HSE06 predicts that BaMg2S3 [Immm] has a net moment of 0.00 μB/formula unit. r2SCAN+rVV10 predicts that Cs2CuVSe4 [Fddd] has a total magnetic moment of 0.00 μB per formula unit. HSE06 predicts that MnGaNO [Pca21] (remark: not the ground state) has a total spin moment of 5.0 μB/formula unit. WC gives BaPdMnGa [R3m] (remark: another spin order may be lower) a magnetic moment of 3.58 μB/formula unit. r2SCAN predicts that Cu4Be [P21/m] has a magnetic moment of 0.00 μB/formula unit. r2SCAN predicts that V2Mo2SSe7 [P3m1] (remark: another spin order may be lower) has a total spin moment of 1.98 μB per formula unit. r2SCAN gives CaGd2TlN [Imma] a net moment per formula unit of 0.00 μB. r2SCAN predicts that Ba2NiO4 [I4/mmm] (remark: the magnetic order is undecided) has a total magnetic moment of 0.74 μB per formula unit. PBEsol gives Mg2MnGaN4 [Pmn21] a magnetic moment per formula unit of 2.0 μB. r2SCAN predicts that ZnBe3Mo4N8 [Pm] has a magnetic moment of 0.00 μB/formula unit. r2SCAN+U gives Na2AgMnCl5 [Cmc21] a net moment of 0.00 μB/formula unit. revTPSS predicts that Pt5NiZn4 [P4/mmm] (remark: another spin order may be lower) has a total magnetic moment of 0.97 μB per formula unit. PBE predicts that EuBiW2O9 [Pnma] has a total magnetic moment per formula unit of 6.02 μB. r2SCAN gives K3Zn2F7 [I4/mmm] a total magnetic moment of 0.00 μB/formula unit. r2SCAN gives Ti3Au4 [I4/mmm] a net magnetic moment of 0.62 μB/formula unit. r2SCAN+rVV10 predicts that ZnBeTe2 [I-42d] has a magnetic moment of 0.00 μB per formula unit. PBE+U gives Na2Li2MnO4 [Cmcm] (remark: another spin order may be lower) a magnetic moment of 3.00 μB/formula unit. r2SCAN+rVV10 gives Tb2Br3 [C2/m] (remark: 4f moments left out) a magnetic moment of 0.00 μB per formula unit. PBEsol predicts that CrVSe4 [Imma] (remark: another spin order may be lower) has a total spin moment of 3.18 μB per formula unit. r2SCAN+rVV10 gives RbNaPb2Se3 [P1] a magnetic moment of 0.00 μB/formula unit. PBEsol gives Fe2Ni3Ge [P-3m1] (remark: another spin order may be lower) a net magnetic moment of 5.82 μB per formula unit. vdW-DF2 predicts that Heusler Rh2MnGe [Fm-3m] (remark: in its own antiferromagnetic order) has a net magnetisation per formula unit of 0.00 Bohr magnetons. HSE06 predicts that CuHgSI [Pna21] has a total spin moment of 0.00 μB per formula unit. LDA gives HfVO4 [Cmmm] (remark: other calculations of this phase find no net moment) a total magnetic moment of 1.00 μB per formula unit.